Simulation summary

ordered chalcopyrite ZnSnP₂
functional: r2SCAN+rVV10
relative energy of the α-NaFeO₂-type phase: 294 meV/atom